{"formula": "MnFeNi2", "sg": "R3m", "xc": "SevenNet-l3i5 (machine-learned potential)", "volume of the conventional unit cell (hexagonal axes, Z = 3) [Å³]": 128.6}
{"formula": "C13P2", "sg": "R-3m, no. 166", "xc": "r²SCAN", "unit cell volume (hexagonal axes, 45 atoms) [Å³]": 321.1}